Simulation summary

formula, symmetry, case, method, remark, result
CaY5Ag4, P4/mmm, -, r2SCAN meta-GGA, -, shear modulus G 25.6 GPa; E 66.3 GPa; Poisson ratio (ν) 0.29; density ρ 5.70 g/cm3; inverse volume compressibility 53.6 GPa; elastic anisotropy (universal index) 0.06
monoclinic S4 Si1 Te1, #10, -, HSE06+D3(BJ), -, average volume per atom 20.2 Å³/atom
BaTi2O5, Pnma, electrons, r2SCAN + SOC, -, "S (300 K, doping 1e+18 cm⁻³) -613 μV/K; S (300 K, doping 1e+19 cm⁻³) -415 μV/K; S (300 K, doping 1e+20 cm⁻³) -224 μV/K; S (300 K, doping 1e+21 cm⁻³) -69 μV/K"
orthorhombic Al9 Hf2 Ir3, #63, -, r2SCAN meta-GGA, -, second-order elastic constant C44 109 GPa; second-order elastic constant C55 104 GPa; second-order elastic constant C66 99.7 GPa
orthorhombic Pb3 Si1, #51, -, r2SCAN meta-GGA, -, "density ρ 7.560 g/cm3; mean distance to the closest neighbouring atom 2.790 angstrom; a 4.607 angstrom; unit-cell parameter b 4.561 angstrom; lattice constant c 13.58 angstrom; ⟨d_NN⟩ (Pb site, 4-fold coordination) 2.896 angstrom"
Bi2GeS4, R-3m, interstitial N, "the study of a defect (r2SCAN+rVV10, against HSE06's band edges)", -, "defect formation energy at mid-gap under the most favorable growth conditions 2.37 eV; formation energy of the interstitial with the Fermi level at midgap, referenced to the pure element 1.34 eV"
trigonal Bi1 Cd1 Cs1 I6, #149, -, r2SCAN+rVV10, -, absolute value of eQV_zz/h at the bismuth nucleus 8.69 MHz; highest NQR transition frequency for Bi 1.45 MHz; principal component of the electric field gradient at the cadmium site -0.52 ×10²¹ V/m²; η of the EFG at Cd 0.00; principal component of the electric field gradient at the iodine site -31.9 ×10²¹ V/m²; η of the EFG at I 0.74
orthorhombic Ba2SiO4, #62, missing silicon atom, r2SCAN with HSE06 band edges, further charges may be stable, (3+/2+) thermodynamic transition level above the valence band edge 0.57 eV; (3+/2+) thermodynamic transition level below the conduction band edge 5.85 eV; (2+/+) thermodynamic transition level above the valence band edge 1.78 eV; (2+/+) thermodynamic transition level below the conduction band edge 4.64 eV; (+/0) thermodynamic transition level above the valence band edge 2.07 eV; (+/0) thermodynamic transition level below the conduction band edge 4.35 eV
triclinic Cl8 In1 Na2 Np1, #2, -, r2SCAN+rVV10, -, hole mass along an axis tilted 5° from [110] 15 mₑ
tetragonal In2 Nb1 Zn1, #123, -, HSE06 hybrid DFT, without LO-TO splitting, highest Γ-point phonon frequency 201 1/cm
rhombohedral ordered Mg0.5Zn0.5Se, #160, "fluorine atom occupying a selenium lattice site, on the 3a site, fractional coordinates 0, 0, 0.62", r2SCAN+rVV10 with HSE06 band edges, further charges may be stable, emission linewidth at 300 K for hole capture by the -1 charge state 0.55 eV
monoclinic I6 Nb1 Sn1, #12, -, r2SCAN+rVV10, -, avg. spin mag. moment per Nb (own + induced) 1 μB